First-principles data

Task: estimate the r²SCAN+rVV10 result for P$\bar{6}$m2 TaN(10$\bar{1}$0) deposited on P$\bar{6}$2m SrAs(10$\bar{1}$0).
Answer: shortest distance across the interface 1.98 angstrom and interfacial dipole 2.60 eV

Task: estimate the r²SCAN+rVV10 result for Fd$\bar{3}$m MgAl$_2$O$_4$(100) deposited on Fd$\bar{3}$m C(100).
Answer: shortest distance across the interface 1.40 angstrom